Computed values

formula; symmetry; system; observed; theory; result
CaMnSi2O6; C2/c; -; formation enthalpy = -2947.2 kJ/mol (clinopyroxene, 298 K); r²SCAN+U; E_form -3.04 eV per atom
cupric molybdate-III; -; -; -; PBEsol+U; "high-frequency dielectric constant 6.60; ionic permittivity 10.5; optical index n 2.57; n_max − n_min 0.448; reflectance in the transparent region below the gap 0.193; electronic polarisability 10.4 Å³ per formula unit"
FrPdPo; C2/m; -; -; r²SCAN+rVV10; "imaginary part of the interband dielectric function at 0.5 eV 1.4; imaginary part of the interband dielectric function at 0.75 eV 4.0; imaginary part of the interband dielectric function at 1 eV 4.4; imaginary part of the interband dielectric function at 1.25 eV 2.3; imaginary part of the interband dielectric function at 1.5 eV 1.8; imaginary part of the interband dielectric function at 2 eV 1.8"
LaSn5; Immm; -; -; r2SCAN; "elastic tensor component C11 95.5 GPa; elastic tensor component C12 28.5 GPa; elastic tensor component C13 56.6 GPa; elastic tensor component C22 117 GPa; elastic tensor component C23 22.2 GPa; elastic tensor component C33 77.7 GPa"
ScCr2Te4; C2/m; (001) slab, 18.4 Å film; -; PBEsol; specific surface energy 0.93 J m⁻²
Ca2YSbO6; Pc; -; -; r2SCAN; "one-dimensional rms displacement of Ca atoms at 0 K 0.047 Å; one-dimensional rms displacement of Y atoms at 0 K 0.038 Å; one-dimensional rms displacement of Sb atoms at 0 K 0.029 Å; one-dimensional rms displacement of O atoms at 0 K 0.059 Å"
Cu5ZnAl2; I4/mmm; -; -; r2SCAN; "imaginary part of the interband dielectric function at 3 eV 14; imaginary part of the interband dielectric function at 5 eV 6.1"
Sr3Ir4Ga4; I-43m; -; -; r2SCAN; total magnetic moment per atom 0.00 μB/atom